Calculations on Ru3Rh in Pm-3m with RPA@r²SCAN yield an energy of mixing from Rh and Ru in the Fm-3m structure of -10.16 meV/atom.